{"formula": "SrCoO2Br", "sg": "Cmcm", "xc": "DFT-HSE06", "highest spin moment of any atom [μ_B]": 1.796}
{"formula": "Pt2 S6 V1", "sg": "R-3, #148", "case": "ferromagnetic (10-11) sheets with alternating magnetization", "xc": "DFT-HSE06", "highest spin moment of any atom [μ_B]": 1.076}